DFT results

At the r²SCAN+rVV10 level, 2H-niobium diselenide [P6<sub>3</sub>/mmc, No. 194] shows a thermal pressure at 300 K (a) of 1.5 MPa/K, a thermal pressure at 300 K (b) of 1.5 MPa/K and a thermal pressure at 300 K (c) of 0.68 MPa/K. At the r²SCAN level, rhombohedral perovskite lanthanum gallate shows a thermal pressure at 300 K (a) of 4.4 MPa/K, a thermal pressure at 300 K (b) of 4.4 MPa/K and a thermal pressure at 300 K (c) of 6.4 MPa/K. According to r²SCAN+rVV10, tetragonal CdAs<sub>2</sub> (cadmium diarsenide) [I4<sub>1</sub>22, No. 98] has a thermal pressure at 300 K (a) of 1.1 MPa/K, a thermal pressure at 300 K (b) of 1.1 MPa/K and a thermal pressure at 300 K (c) of 1.3 MPa/K. According to r²SCAN, tetragonal Al3 Cu1 P2 Se2 [P-4m2, No. 115] has a thermal pressure at 300 K (a) of 1.3 MPa/K, a thermal pressure at 300 K (b) of 1.3 MPa/K and a thermal pressure at 300 K (c) of 1.5 MPa/K.